Crystal & Symmetry & Method & Unit cell volume [Å³] & Number of atoms in the cell & Volume per atom [Å³] \\
\hline
CaRh$_{2}$B$_{2}$ & Fddd & r2SCAN+rVV10 & 570.4 & 40 & 14.26 \\